Q: What does r2SCAN give for Zn5Co [Cm, No. 8]?
A: The largest spin moment within a sphere is 1.64 μB.